Within r2SCAN meta-GGA, Na6Pd2As in P-62m is found to have a total magnetic moment of 0.00 μB per formula unit.

Au2TiTe6 in P-31m was studied in r2SCAN+D4, where its net magnetic moment equals 0.00 μB per formula unit.

Bi2Pd3Au4Te6 in P-3m1 was studied in r2SCAN meta-GGA, where its magnetic moment equals 0.00 μB per formula unit.

BaSr<sub>3</sub>Ti<sub>4</sub>O<sub>12</sub> in P4/mmm, #123 was studied in r2SCAN+rVV10, where its total magnetic moment per formula unit equals 0.00 μB.

Cs<sub>4</sub>Zn<sub>5</sub>BeTe<sub>8</sub> in I222, #23 was studied in r2SCAN meta-GGA, where its magnetic moment equals 0.00 μB/formula unit.

Within r2SCAN meta-GGA, TaW<sub>2</sub>N in P4/nmm, #129 is found to have a magnetic moment of 0.00 μB/formula unit.

BaFeBO4 in P63 was studied in r2SCAN+U+rVV10, where its magnetic moment equals 0.00 μB per formula unit.

Within r2SCAN+U, NiPdF<sub>4</sub> in P4/mmm, #123 is found to have a total spin moment of 0.00 μB per formula unit.

Within WC, NbAlCo<sub>4</sub> in F-43m, #216 is found to have a magnetic moment of 0.00 μB/formula unit.

Within r2SCAN+rVV10, calcite-type InBO<sub>3</sub> in R-3c, #167 is found to have a magnetic moment per formula unit of 0.00 μB.

Within HSE06 hybrid DFT, PbW2O8 in P2/c is found to have a magnetic moment per formula unit of 0.00 μB.

Within r2SCAN meta-GGA, YMgCd in P-62m, #189 is found to have a net magnetic moment of 0.00 μB per formula unit.

Within r2SCAN+D3, Cs<sub>2</sub>CuCl<sub>4</sub> in Pnma, #62 is found to have a magnetic moment of 1.00 μB per formula unit.

Within r2SCAN+U+rVV10, BiTiO<sub>3</sub> in Pnma, #62 is found to have a total spin moment per formula unit of 0.00 μB.

Within HSE06 hybrid DFT, zinc-blende ZnSe in F-43m is found to have a total spin moment of 0.00 μB/formula unit.

Within r2SCAN+rVV10, Sr3GaN3 in P63/m is found to have a total magnetization of 0.00 μB per formula unit.

Within SCAN, Ni3Cu4 in I4/mmm is found to have a net moment of 1.09 μB/formula unit.

VNbO4 in I-4m2 was studied in DFT (PBE) (remark: another spin order may be lower), where its magnetic moment equals 1.88 μB per formula unit.

ThCr2Si2-type NdCo2P2 was studied in r2SCAN meta-GGA, where its magnetic moment per formula unit equals 4.72 μB.

Within HSE06 hybrid DFT, cubic perovskite AgNiF<sub>3</sub> is found to have a total spin moment of 0.00 μB per formula unit.

Within DFT (PBE), ScSeS in Immm is found to have a net magnetic moment of 0.00 μB per formula unit.

TiAu<sub>2</sub>Al in P4/mmm, #123 was studied in MS0, where its magnetic moment per formula unit equals 1.08 μB.

Within r2SCAN meta-GGA, Cr2AlSi3 in P4mm is found to have a magnetic moment of 0.99 μB per formula unit.

P<sub>2</sub>O<sub>5</sub> in C2/m, #12 was studied in r2SCAN+rVV10, where its net magnetic moment equals 0.00 μB/formula unit.

Li<sub>2</sub>Cu<sub>5</sub>Si<sub>4</sub>O<sub>14</sub> in P-1, #2 was studied in HSE06 hybrid DFT, where its total magnetic moment per formula unit equals 0.00 μB.

Fe<sub>2</sub>SeTe in C222, #21 was studied in r2SCAN meta-GGA, where its total spin moment equals 0.00 μB per formula unit.

Within r2SCAN meta-GGA, Ni<sub>5</sub>Ge in C2/m, #12 is found to have a magnetic moment of 1.70 μB per formula unit.

Sr<sub>2</sub>La<sub>4</sub>Ti<sub>5</sub>O<sub>18</sub> in R-3, #148 was studied in r2SCAN meta-GGA, where its net magnetic moment equals 0.00 μB per formula unit.

Rb<sub>3</sub>Cd<sub>2</sub>FeCl<sub>9</sub> in C2/m, #12 was studied in r2SCAN+U+rVV10, where its magnetic moment equals 0.00 μB per formula unit.

LiSm<sub>2</sub>Ni<sub>2</sub> in P4/mbm, #127 was studied in DFT (PBEsol) (remark: 4f moments left out), where its magnetic moment equals 0.00 μB per formula unit.

Within r2SCAN meta-GGA, Mo<sub>2</sub>O<sub>5</sub> in Cmmm, #65 is found to have a magnetic moment of 0.00 μB per formula unit.

SrCuMnS<sub>3</sub> in P2<sub>1</sub>/m, #11 was studied in r2SCAN meta-GGA, where its total magnetization equals 0.00 μB per formula unit.